Simulation summary

formula, space group, system, theory, remark, E_surf [J m⁻²]
Ni3Cu4, C2/m, "(100) surface, 5.4 Å film", PBEsol+SOC, doubtful: it includes the strain energy of another functional's geometry, 2.33